formula & space group & observed & method & result \\
\hline
Y2Ni3PtP4 (yttrium nickel platinum phosphide) & P-4m2, tetragonal & - & r²SCAN & modulus of elasticity in shear 60.2 GPa; Young's modulus E 160 GPa; Poisson ratio (ν) 0.33; density ρ 7.51 g/cm^3; bulk modulus 155 GPa; universal anisotropy factor AU 0.29 \\
TaSe2S & Cmcm, orthorhombic & - & r²SCAN+rVV10 & modulus of elasticity in shear 25.5 GPa; Young's modulus E 64.7 GPa; Poisson ratio (ν) 0.27; density ρ 7.40 g/cm^3; bulk modulus 38.6 GPa; universal anisotropy factor AU 4.4 \\
Zr3NbO (zirconium niobium oxide) & Pm-3m, cubic & - & r²SCAN & modulus of elasticity in shear 65.0 GPa; Young's modulus E 170 GPa; Poisson ratio (ν) 0.31; density ρ 7.03 g/cm^3; bulk modulus 150 GPa; universal anisotropy factor AU 0.48 \\
Zr-Au-Al compound Zr3Au2Al & Fd-3m, cubic & - & r²SCAN & modulus of elasticity in shear 45 GPa; Young's modulus E 122 GPa \\
Mn-Cu-Ga compound Mn6Cu3Ga & C2, monoclinic & - & r²SCAN & modulus of elasticity in shear 60 GPa; Young's modulus E 150 GPa \\
bismuth(III) oxychloride & R-3m, rhombohedral & - & r²SCAN+rVV10 & modulus of elasticity in shear 15.8 GPa; Young's modulus E 41.2 GPa \\
Zr3Co2Si4 (zirconium cobalt silicide) & C2/m, monoclinic & - & r²SCAN & modulus of elasticity in shear 102 GPa; Young's modulus E 253 GPa; Poisson ratio (ν) 0.24; density ρ 6.06 g/cm^3; bulk modulus 163 GPa; universal anisotropy factor AU 0.26 \\
Mo-Pd compound MoPd2 & Immm, orthorhombic & - & r²SCAN & modulus of elasticity in shear 105 GPa; Young's modulus E 275 GPa \\
Ce(HPO3)2 & P-3m1, trigonal & - & r²SCAN+rVV10 & modulus of elasticity in shear 17.2 GPa; Young's modulus E 44.5 GPa; Poisson ratio (ν) 0.29; density ρ 3.36 g/cm^3; bulk modulus 21.6 GPa; universal anisotropy factor AU 5.9 \\
La2Ir3PdAl4 & P-4m2 & - & r²SCAN & modulus of elasticity in shear 32.3 GPa; Young's modulus E 89.5 GPa; Poisson ratio (ν) 0.39; density ρ 9.34 g/cm^3; bulk modulus 130 GPa; universal anisotropy factor AU 0.19 \\
marcasite-type manganese diantimonide & - & - & GGA-PBEsol & modulus of elasticity in shear 57 GPa; Young's modulus E 138 GPa \\
La-Au-Al compound La4Au3Al & Pmm2, orthorhombic & - & r²SCAN & modulus of elasticity in shear 14.0 GPa; Young's modulus E 39.0 GPa; Poisson ratio (ν) 0.39; density ρ 8.66 g/cm^3; bulk modulus 61.4 GPa; universal anisotropy factor AU 3.8 \\
Rh-Cu-In compound Rh2CuIn & Fm-3m, cubic & - & r²SCAN & modulus of elasticity in shear 59.2 GPa; Young's modulus E 161 GPa; Poisson ratio (ν) 0.36; density ρ 10.9 g/cm^3; bulk modulus 187 GPa; universal anisotropy factor AU 2.5 \\
Heusler YbAu2In & - & - & r²SCAN & modulus of elasticity in shear 20.0 GPa; Young's modulus E 55.7 GPa; Poisson ratio (ν) 0.39; density ρ 13.5 g/cm^3; bulk modulus 85.1 GPa; universal anisotropy factor AU 0.57 \\
Y-Mg-Pt compound YMg2Pt2 & I4/mmm, tetragonal & - & r²SCAN & modulus of elasticity in shear 22.1 GPa; Young's modulus E 61.6 GPa; Poisson ratio (ν) 0.40; density ρ 8.84 g/cm^3; bulk modulus 97.9 GPa; universal anisotropy factor AU 1.2 \\
KMnBr3 (potassium manganese bromide) & Pnma, orthorhombic & density 3.87 g/cm³ (NH4CdCl3 type, powder, X-ray) & r²SCAN+U+rVV10 & modulus of elasticity in shear 12.9 GPa; Young's modulus E 33.0 GPa; Poisson ratio (ν) 0.28; density ρ 3.95 g/cm^3; bulk modulus 24.5 GPa; universal anisotropy factor AU 0.49 \\
Ti-Ga compound TiGa2 & I41/amd, tetragonal & - & r²SCAN & modulus of elasticity in shear 76.5 GPa; Young's modulus E 188 GPa; Poisson ratio (ν) 0.23; density ρ 6.74 g/cm^3; bulk modulus 117 GPa; universal anisotropy factor AU 0.03 \\
Ba-Ca-Rh compound BaCa3Rh & P63/mmc, hexagonal & - & r²SCAN & modulus of elasticity in shear 11.3 GPa; Young's modulus E 27.1 GPa; Poisson ratio (ν) 0.20; density ρ 3.13 g/cm^3; bulk modulus 14.8 GPa; universal anisotropy factor AU 0.17 \\
cobalt(IV) oxide & Pnnm, orthorhombic & - & r²SCAN+U & modulus of elasticity in shear 152 GPa; Young's modulus E 378 GPa; Poisson ratio (ν) 0.24; density ρ 6.03 g/cm^3; bulk modulus 244 GPa; universal anisotropy factor AU 0.46 \\
TiIrZnAl & F-43m & - & r²SCAN & modulus of elasticity in shear 54.8 GPa; Young's modulus E 149 GPa; Poisson ratio (ν) 0.37; density ρ 9.65 g/cm^3; bulk modulus 185 GPa; universal anisotropy factor AU 7.8 \\
C11H13CuNO6 & P21, monoclinic & - & r²SCAN+rVV10 & modulus of elasticity in shear 8.8 GPa; Young's modulus E 23.0 GPa; Poisson ratio (ν) 0.30; density ρ 1.79 g/cm^3; bulk modulus 19.1 GPa; universal anisotropy factor AU 0.28 \\
Mn-Co-Ga compound MnCo5Ga6 & Immm, orthorhombic & - & r²SCAN & modulus of elasticity in shear 68.9 GPa; Young's modulus E 182 GPa; Poisson ratio (ν) 0.32; density ρ 8.82 g/cm^3; bulk modulus 165 GPa; universal anisotropy factor AU 2.1 \\
Y6Te3SeS2 & C2/m & - & r²SCAN+rVV10 & modulus of elasticity in shear 39.4 GPa; Young's modulus E 101 GPa; Poisson ratio (ν) 0.29; density ρ 5.80 g/cm^3; bulk modulus 78.7 GPa; universal anisotropy factor AU 2.2 \\
SrNb7O9 & P4/mmm & - & r²SCAN & modulus of elasticity in shear 126 GPa; Young's modulus E 316 GPa; Poisson ratio (ν) 0.26; density ρ 6.77 g/cm^3; bulk modulus 214 GPa; universal anisotropy factor AU 0.50 \\
CuSeF & C2/m, monoclinic & - & r²SCAN+rVV10 & modulus of elasticity in shear 13.2 GPa; Young's modulus E 35.7 GPa; Poisson ratio (ν) 0.35; density ρ 5.66 g/cm^3; bulk modulus 37.2 GPa; universal anisotropy factor AU 3.6 \\
Ag2CuTaSe4 (silver copper tantalum selenide) & P-42m, tetragonal & - & r²SCAN+rVV10 & modulus of elasticity in shear 13 GPa; Young's modulus E 34 GPa \\
ScSbTe & I4/mmm & - & r²SCAN+rVV10 & modulus of elasticity in shear 36.3 GPa; Young's modulus E 92.9 GPa; Poisson ratio (ν) 0.28; density ρ 6.41 g/cm^3; bulk modulus 69.6 GPa; universal anisotropy factor AU 1.3 \\
Zr2Ti3In3 & Immm & - & r²SCAN & modulus of elasticity in shear 48.8 GPa; Young's modulus E 125 GPa; Poisson ratio (ν) 0.29; density ρ 6.83 g/cm^3; bulk modulus 97.1 GPa; universal anisotropy factor AU 1.4 \\
AgSn2Se3 (silver tin selenide) & Immm, orthorhombic & - & r²SCAN & modulus of elasticity in shear 23.3 GPa; Young's modulus E 62.1 GPa; Poisson ratio (ν) 0.33; density ρ 6.60 g/cm^3; bulk modulus 60.7 GPa; universal anisotropy factor AU 0.50 \\
La12AlSi5 (lanthanum aluminum silicide) & Immm, orthorhombic & - & r²SCAN & modulus of elasticity in shear 22.2 GPa; Young's modulus E 56.7 GPa; Poisson ratio (ν) 0.28; density ρ 5.57 g/cm^3; bulk modulus 42.7 GPa; universal anisotropy factor AU 0.17 \\
W19MoSi4 (tungsten molybdenum silicide) & P4/mmm, tetragonal & - & GGA-PBEsol & modulus of elasticity in shear 164.8 GPa; Young's modulus E 418 GPa \\
Li16Cu5Al11 & P-4m2 & - & r²SCAN & modulus of elasticity in shear 43 GPa; Young's modulus E 102 GPa \\